{"formula": "IrSiTe", "sg": "P21/c", "case": "at 600 kelvin", "xc": "r²SCAN", "lattice thermal conductivity [W/(m K)]": 13, "isotopically pure lattice thermal conductivity [W/(m K)]": 13, "lattice thermal conductivity in 100 nm grains [W/(m K)]": 7.3, "lattice thermal diffusivity [mm²/s]": 6.3, "isochoric heat capacity [MJ/(m³ K)]": 2.07, "heat capacity weighted anharmonic linewidth percent of frequency": 0.97}
{"formula": "Sr5CaAl2O8F2", "sg": "Fmm2", "xc": "HSE06", "calculated least direct gap [eV]": 6.41, "calculated band gap with spin-orbit coupling [eV]": 6.00}
{"formula": "ThAgPO", "sg": "P4/nmm", "case": "at 300 kelvin", "xc": "r²SCAN", "remark": "These force constants put the top of the spectrum at 499 cm⁻¹, where frozen waves give 563, so the fit is doubtful", "lattice thermal conductivity (a) [W/(m K)]": 7.8, "lattice thermal conductivity (b) [W/(m K)]": 7.8, "lattice thermal conductivity (c) [W/(m K)]": 2.0}
{"formula": "RbMgCrCl6", "sg": "P312", "xc": "r2SCAN+U+rVV10", "energy above hull [meV/atom]": 27, "density [g/cm³]": 2.50}
{"formula": "C7H7NO6Sr", "sg": "P-1", "case": "C vacancy, site 2i at 0.18 0.68 0.91", "xc": "DD-RSH-CAM", "transition level above valence band (+1/0) [eV]": 2.63, "transition level below conduction band (+1/0) [eV]": 4.10}
{"formula": "NbNi2Al", "sg": "P4/mmm", "xc": "PBEsol", "remark": "doubtful", "Drude plasma energy (along c) [eV]": 4.919}
{"formula": "C15 CaAl2", "sg": "Fd-3m", "xc": "r²SCAN", "energy of the cheapest swap of two unlike atoms [eV]": 2.90}
{"formula": "ErNiGa4", "sg": "Cmcm", "xc": "r²SCAN", "electron phonon coupling lambda": 0.47, "three lowest branches share of lambda [%]": 20, "superconducting temperature without 4f moments [K]": 0.63, "superconducting temperature anisotropic without 4f moments [K]": 0.72, "superconducting temperature by McMillan's formula without 4f moments [K]": 0.73, "superconducting temperature by Allen and Dynes formula without 4f moments [K]": 0.74}